First-principles data

| formula | symmetry | method | E_hull [meV/atom] | cohesive energy [eV/atom] | DOS(E_F) [per eV per atom] | Sommerfeld parameter γ from the bare DOS at E_F [mJ/(mol K²)] | crystal density [g/cm^3] | formation enthalpy with spin-orbit coupling [eV/atom] |
|---|---|---|---|---|---|---|---|---|
| calcium bismuth oxide Ca7Bi3O2 | Cmmm | r2SCAN+rVV10 | 114 | 4.10 | 0.32 | 9.0 | 5.30 | -1.675 |